{"formula": "AlCsAsH", "sg": "P3m1, no. 156", "case": "(0001)-plane biaxial strain: +2.4%", "xc": "HSE", "calculated bandgap [eV]": 2.35}